Calculated properties

[r2SCAN+rVV10 shifted to the HSE06 gap] Br₆Cs₃Rb₂Tl in C2/m, no. 12: refractive index at long wavelengths = 1.70, electronic permittivity = 2.90, refractive index at 589 nm = 1.74, birefringence at long wavelengths = 0.004, birefringence at 589 nm = 0.005, Abbe number = 28
[r2SCAN+rVV10 shifted to the HSE06 gap] C₁₈H₂₄N₂O₄ in P-1, no. 2: refractive index at long wavelengths = 1.66, electronic permittivity = 2.77, refractive index at 589 nm = 1.69, birefringence at long wavelengths = 0.270, birefringence at 589 nm = 0.292, Abbe number = 38
[r2SCAN shifted to the HSE06 gap with spin–orbit coupling] BaK₄O₁₂U₃ in Im-3m, no. 229: refractive index at long wavelengths = 1.92, electronic permittivity = 3.69, refractive index at 589 nm = 1.97, Abbe number = 23, onset of direct absorption at 1 per μm = 3.63 eV, computed onset above band gap = 0.29 eV
[r2SCAN+rVV10 shifted to the HSE06 gap] BaCa4Se5 in C2/m: refractive index at long wavelengths = 2.25, electronic permittivity = 5.04, refractive index at 589 nm = 2.36, birefringence at long wavelengths = 0.006, birefringence at 589 nm = 0.008, Abbe number = 14
[r2SCAN+rVV10 shifted to the HSE06 gap] AgCl₄Cu₂K in I222, no. 23: refractive index at long wavelengths = 1.85, electronic permittivity = 3.43, refractive index at 589 nm = 1.89, birefringence at long wavelengths = 0.050, birefringence at 589 nm = 0.045, Abbe number = 27
[r2SCAN+rVV10 shifted to the HSE06 gap] FPbSbSe₂ in P4/nmm, no. 129: refractive index at long wavelengths = 5.63, electronic permittivity = 31.7, birefringence at long wavelengths = 3.433, birefringence at 589 nm = 0.869, onset of direct absorption at 1 per μm = 0.38 eV
[r2SCAN+rVV10 shifted to the HSE06 gap] Rb₂Sb₂Se₆Ti in C2/m, no. 12: refractive index at long wavelengths = 3.64, electronic permittivity = 13.2, refractive index at 589 nm = 1.97, birefringence at long wavelengths = 1.480, birefringence at 589 nm = 1.286, onset of direct absorption at 1 per μm = 1.07 eV
[r2SCAN shifted to the HSE06 gap] KO₈Se₂Tb in P-3, no. 147: refractive index at long wavelengths = 1.63, electronic permittivity = 2.66, refractive index at 589 nm = 1.65, birefringence at long wavelengths = 0.033, birefringence at 589 nm = 0.034, Abbe number = 54
[r2SCAN shifted to the HSE06 gap] F₆InLiTl in P312, no. 149: refractive index at long wavelengths = 1.93, electronic permittivity = 3.72, refractive index at 589 nm = 1.13, birefringence at long wavelengths = 0.260, birefringence at 589 nm = 0.659, onset of direct absorption at 1 per μm = 1.50 eV
[r2SCAN+rVV10 shifted to the HSE06 gap] Ac₂HoK₃Se₆ in C2/m, no. 12: refractive index at long wavelengths = 2.20, electronic permittivity = 4.86, refractive index at 589 nm = 2.33, birefringence at long wavelengths = 0.109, birefringence at 589 nm = 0.143, Abbe number = 13
[r2SCAN shifted to the HSE06 gap] Ba₂Cu₅GdS₆ in C2/m, no. 12: refractive index at long wavelengths = 2.61, electronic permittivity = 6.81, refractive index at 589 nm = 2.86, birefringence at long wavelengths = 0.101, birefringence at 589 nm = 0.110, onset of direct absorption at 1 per μm = 2.39 eV
[r2SCAN shifted to the HSE06 gap] O₁₂Rb₂RhU₃ in R-3m, no. 166: refractive index at long wavelengths = 2.26, electronic permittivity = 5.09, refractive index at 589 nm = 2.29, birefringence at long wavelengths = 0.228, birefringence at 589 nm = 0.408, onset of direct absorption at 1 per μm = 1.58 eV
[r2SCAN+rVV10 shifted to the HSE06 gap] C11H21NO4 in P21: refractive index at long wavelengths = 1.59, electronic permittivity = 2.52, refractive index at 589 nm = 1.60, birefringence at long wavelengths = 0.027, birefringence at 589 nm = 0.029, Abbe number = 67
[r2SCAN+rVV10 shifted to the HSE06 gap] AgAs₂In₃S₂ in P-4m2, no. 115: refractive index at long wavelengths = 3.02, electronic permittivity = 9.14, refractive index at 589 nm = 3.07, birefringence at long wavelengths = 0.062, birefringence at 589 nm = 0.011, onset of direct absorption at 1 per μm = 0.71 eV
[r2SCAN shifted to the HSE06 gap] Na2La(CO3)(PO4) in P21/m: refractive index at long wavelengths = 1.58, electronic permittivity = 2.49, refractive index at 589 nm = 1.59, birefringence at long wavelengths = 0.077, birefringence at 589 nm = 0.081, Abbe number = 61
[r2SCAN+rVV10 shifted to the HSE06 gap] K8I3BrCl4 in R-3m: refractive index at long wavelengths = 1.64, electronic permittivity = 2.69, refractive index at 589 nm = 1.67, birefringence at long wavelengths = 0.005, birefringence at 589 nm = 0.005, Abbe number = 35